Zr₃Cu₂Zn (Cmmm, orthorhombic) by r²SCAN -> electric field gradient (EFG) V_zz at copper nuclei -0.85 ×10²¹ V/m², η of the EFG at Cu 0.03, absolute value of eQV_zz/h at the copper nucleus 4.50 MHz, highest nuclear quadrupole resonance frequency of copper 2.25 MHz, electric field gradient (EFG) V_zz at zinc nuclei -0.18 ×10²¹ V/m², η of the EFG at Zn 0.50
PuOs₂Si₂ (I4/mmm, tetragonal) by r²SCAN -> ρλ along the worst axis 15.6 ×10⁻¹⁶ Ω m², current spin polarization -48 %
ScMgZn₂ (Cmcm, orthorhombic) by r²SCAN -> density of states at the Fermi energy 0.48 per eV per atom
Y2CoCuC (P4/mmm) by r²SCAN -> wavelength of the reflectance dip 560 nm, reflectance R(λ_dip) 43 %
Hf₃Ru₂ (P4/mmm, tetragonal), Mössbauer hyperfine parameters of 99Ru by r²SCAN -> ⟨δ⟩ relative to Ru metal -0.09 mm/s
SrZrN₂ (R3̄m, rhombohedral) by derived from AMSET without the carriers' screening of phonons (r2SCAN's bands fitted to HSE06's, with spin-orbit coupling), and from the phonons' Boltzmann equation (r2SCAN) -> dimensionless figure of merit at 600 K, optimized over hole concentration, with the phonon thermal conductivity scaled from 300 K 0.171
Hf₃Fe₂Ag (P4/mmm, tetragonal) by r²SCAN -> Néel transition temperature 522 K, T_ord (mean field) 670 K, Curie–Weiss temperature 594 K
GaTiV₂O₆ (R3, rhombohedral) by r2SCAN+U -> number of electrons in occupied 3d states per V atom 3.2, occupied V 3d band center relative to the valence band maximum -2.15 eV, number of electrons in occupied 2p states per O atom 5.0, occupied O 2p band center relative to the valence band maximum -5.14 eV